Computed values

When holes in BiAlAsO$_6$ (P$\bar{3}$1c) is calculated with HSE06+SOC, the S (900 K, doping 1e+18 cm⁻³) is 9 μV/K, the S (900 K, doping 1e+19 cm⁻³) is 10 μV/K, the S (900 K, doping 1e+20 cm⁻³) is 11 μV/K and the S (900 K, doping 1e+21 cm⁻³) is 18 μV/K.
We ran r²SCAN+SOC on holes in Cu$_2$CdSiTeSe$_3$ (Cm) (remark: The undoped crystal's own electrons and holes change the coefficient by 10 μV/K or more up to 10¹⁸ per cm³ at 600 K and up to 10¹⁹ at 900 K, and the second set's often at heavier doping and lower temperature too. Those values, of which some even have their sign reversed, hang on the gap, and on giving electrons and holes the same relaxation time. r2SCAN usually makes a gap too narrow. HSE06 gives these bands a gap of 1.28 eV) and found that its S (900 K, doping 1e+18 cm⁻³) is -20 μV/K, its S (900 K, doping 1e+19 cm⁻³) is 499 μV/K, its S (900 K, doping 1e+20 cm⁻³) is 340 μV/K and its S (900 K, doping 1e+21 cm⁻³) is 170 μV/K.
We ran r²SCAN+SOC on holes in Li2B6O9F2 (Cc) (remark: The holes are so heavy that they may hop rather than move in bands, which the calculation assumes) and found that its S (900 K, doping 1e+18 cm⁻³) is 794 μV/K, its S (900 K, doping 1e+19 cm⁻³) is 596 μV/K, its S (900 K, doping 1e+20 cm⁻³) is 397 μV/K and its S (900 K, doping 1e+21 cm⁻³) is 196 μV/K.
When holes in Sr2Nb2O7 (Cmc21) is calculated with r²SCAN+SOC, the S (900 K, doping 1e+18 cm⁻³) is 816 μV/K, the S (900 K, doping 1e+19 cm⁻³) is 618 μV/K, the S (900 K, doping 1e+20 cm⁻³) is 420 μV/K and the S (900 K, doping 1e+21 cm⁻³) is 227 μV/K.
When electron carriers in Hg$_4$Se$_3$S (Pmn2$_1$) is calculated with HSE06+SOC, the S (900 K, doping 1e+18 cm⁻³) is -78 μV/K and the S (900 K, doping 1e+19 cm⁻³) is -89 μV/K.
We ran r²SCAN+SOC on holes in LaAuSb (P6$_3$/mmc) (remark: The undoped crystal's own electrons and holes change the coefficient by 10 μV/K or more up to 10²⁰ per cm³ at 300 K, up to 10²⁰ at 600 K and up to 10²⁰ at 900 K, and the second set's often at heavier doping and lower temperature too. Those values, of which some even have their sign reversed, hang on the overlap, and on giving electrons and holes the same relaxation time. r2SCAN can close a real gap) and found that its S (900 K, doping 1e+21 cm⁻³) is 59 μV/K.
We ran r²SCAN+SOC on holes in barium hexafluoroplumbate(IV) (R$\bar{3}$) (remark: The holes are so heavy that they may hop rather than move in bands, which the calculation assumes) and found that its S (900 K, doping 1e+18 cm⁻³) is 964 μV/K, its S (900 K, doping 1e+19 cm⁻³) is 766 μV/K, its S (900 K, doping 1e+20 cm⁻³) is 568 μV/K and its S (900 K, doping 1e+21 cm⁻³) is 370 μV/K.
We ran r²SCAN+SOC on holes in B2 IrAl (Pm-3m) (remark: The undoped crystal's own electrons and holes change the coefficient by 10 μV/K or more up to 10²¹ per cm³ at 300 K, up to 10²¹ at 600 K and up to 10²¹ at 900 K, and the second set's often at heavier doping and lower temperature too. Those values, of which some even have their sign reversed, hang on the overlap, and on giving electrons and holes the same relaxation time. HSE06 gives these bands no gap) and found that its S (900 K, doping 1e+18 cm⁻³) is -10 μV/K, its S (900 K, doping 1e+19 cm⁻³) is -10 μV/K, its S (900 K, doping 1e+20 cm⁻³) is -9 μV/K and its S (900 K, doping 1e+21 cm⁻³) is -3 μV/K.
When holes in Ga2SnTe (I-42d) is calculated with HSE06+SOC, the S (900 K, doping 1e+18 cm⁻³) is 168 μV/K, the S (900 K, doping 1e+19 cm⁻³) is 382 μV/K, the S (900 K, doping 1e+20 cm⁻³) is 210 μV/K and the S (900 K, doping 1e+21 cm⁻³) is 90 μV/K.
When holes in caesium thiocyanate (Pnma) is calculated with r²SCAN+SOC, the S (900 K, doping 1e+18 cm⁻³) is 830 μV/K, the S (900 K, doping 1e+19 cm⁻³) is 632 μV/K, the S (900 K, doping 1e+20 cm⁻³) is 433 μV/K and the S (900 K, doping 1e+21 cm⁻³) is 232 μV/K.
When holes in BaZnS2 (Pnma) is calculated with r²SCAN+SOC, the S (900 K, doping 1e+18 cm⁻³) is 678 μV/K, the S (900 K, doping 1e+19 cm⁻³) is 480 μV/K, the S (900 K, doping 1e+20 cm⁻³) is 285 μV/K and the S (900 K, doping 1e+21 cm⁻³) is 115 μV/K.
When holes in In(NH$_3$)(NH$_2$)F$_2$ (P2$_1$/c) is calculated with HSE06+SOC, the S (900 K, doping 1e+18 cm⁻³) is 751 μV/K, the S (900 K, doping 1e+19 cm⁻³) is 552 μV/K, the S (900 K, doping 1e+20 cm⁻³) is 354 μV/K and the S (900 K, doping 1e+21 cm⁻³) is 153 μV/K.
When holes in Ca3WO6 (C2/m) is calculated with r²SCAN+SOC (remark: The holes are so heavy that they may hop rather than move in bands, which the calculation assumes), the S (900 K, doping 1e+18 cm⁻³) is 895 μV/K, the S (900 K, doping 1e+19 cm⁻³) is 696 μV/K, the S (900 K, doping 1e+20 cm⁻³) is 498 μV/K and the S (900 K, doping 1e+21 cm⁻³) is 300 μV/K.
When electron carriers in ScAlN$_2$ (Pmc2$_1$) is calculated with HSE06+SOC, the S (900 K, doping 1e+18 cm⁻³) is -729 μV/K, the S (900 K, doping 1e+19 cm⁻³) is -531 μV/K, the S (900 K, doping 1e+20 cm⁻³) is -336 μV/K and the S (900 K, doping 1e+21 cm⁻³) is -161 μV/K.
We ran HSE06+SOC on holes in Y2CH2 (P-3m1) and found that its S (900 K, doping 1e+18 cm⁻³) is -36 μV/K, its S (900 K, doping 1e+19 cm⁻³) is -33 μV/K and its S (900 K, doping 1e+20 cm⁻³) is 2 μV/K.
We ran r²SCAN+SOC on holes in Al$_2$BiSb (I$\bar{4}$2d) (remark: The undoped crystal's own electrons and holes change the coefficient by 10 μV/K or more up to 10¹⁸ per cm³ at 900 K, and the second set's often at heavier doping and lower temperature too. Those values hang on the gap, and on giving electrons and holes the same relaxation time. r2SCAN usually makes a gap too narrow. HSE06 gives these bands a gap of 0.86 eV) and found that its S (900 K, doping 1e+18 cm⁻³) is 334 μV/K, its S (900 K, doping 1e+19 cm⁻³) is 365 μV/K, its S (900 K, doping 1e+20 cm⁻³) is 185 μV/K and its S (900 K, doping 1e+21 cm⁻³) is 68 μV/K.
We ran r²SCAN+SOC on electron carriers in CsAu$_3$S$_2$ (P$\bar{3}$m1) and found that its S (900 K, doping 1e+18 cm⁻³) is -665 μV/K, its S (900 K, doping 1e+19 cm⁻³) is -468 μV/K, its S (900 K, doping 1e+20 cm⁻³) is -282 μV/K and its S (900 K, doping 1e+21 cm⁻³) is -127 μV/K.
When holes in CaTe$_2$F$_{10}$ (C2/c) is calculated with HSE06+SOC, the S (900 K, doping 1e+18 cm⁻³) is 834 μV/K, the S (900 K, doping 1e+19 cm⁻³) is 636 μV/K, the S (900 K, doping 1e+20 cm⁻³) is 438 μV/K and the S (900 K, doping 1e+21 cm⁻³) is 244 μV/K.
When holes in LaWBO$_6$ (P2$_1$) is calculated with HSE06+SOC, the S (900 K, doping 1e+18 cm⁻³) is 854 μV/K, the S (900 K, doping 1e+19 cm⁻³) is 655 μV/K, the S (900 K, doping 1e+20 cm⁻³) is 457 μV/K and the S (900 K, doping 1e+21 cm⁻³) is 260 μV/K.
When electron carriers in Zr$_2$TiNi$_3$PdAs$_4$ (Pm) is calculated with r²SCAN+SOC (remark: The undoped crystal's own electrons and holes change the coefficient by 10 μV/K or more up to 10²¹ per cm³ at 300 K, up to 10²¹ at 600 K and up to 10²¹ at 900 K, and the second set's often at heavier doping and lower temperature too. Those values hang on the overlap, and on giving electrons and holes the same relaxation time. r2SCAN can close a real gap. HSE06 gives these bands no gap), the S (900 K, doping 1e+18 cm⁻³) is -13 μV/K, the S (900 K, doping 1e+19 cm⁻³) is -14 μV/K, the S (900 K, doping 1e+20 cm⁻³) is -17 μV/K and the S (900 K, doping 1e+21 cm⁻³) is -46 μV/K.
We ran r²SCAN+SOC on holes in Pd3Si (Pnma) (remark: The undoped crystal's own electrons and holes change the coefficient by 10 μV/K or more up to 10²¹ per cm³ at 300 K, up to 10²¹ at 600 K and up to 10²¹ at 900 K, and the second set's often at heavier doping and lower temperature too. Those values, of which some even have their sign reversed, hang on the overlap, and on giving electrons and holes the same relaxation time) and found that its S (900 K, doping 1e+18 cm⁻³) is 4 μV/K, its S (900 K, doping 1e+19 cm⁻³) is 4 μV/K, its S (900 K, doping 1e+20 cm⁻³) is 5 μV/K and its S (900 K, doping 1e+21 cm⁻³) is 15 μV/K.
We ran HSE06+SOC on holes in Cu2BeSiS4 (I-42m) and found that its S (900 K, doping 1e+18 cm⁻³) is 730 μV/K, its S (900 K, doping 1e+19 cm⁻³) is 532 μV/K, its S (900 K, doping 1e+20 cm⁻³) is 338 μV/K and its S (900 K, doping 1e+21 cm⁻³) is 171 μV/K.
We ran r²SCAN+SOC on electrons in Ga5O7(OH) (P63mc) and found that its S (900 K, doping 1e+18 cm⁻³) is -471 μV/K, its S (900 K, doping 1e+19 cm⁻³) is -277 μV/K and its S (900 K, doping 1e+20 cm⁻³) is -109 μV/K.
When holes in GaAlSe$_3$ (Cc) is calculated with HSE06+SOC, the S (900 K, doping 1e+18 cm⁻³) is 724 μV/K, the S (900 K, doping 1e+19 cm⁻³) is 526 μV/K, the S (900 K, doping 1e+20 cm⁻³) is 329 μV/K and the S (900 K, doping 1e+21 cm⁻³) is 143 μV/K.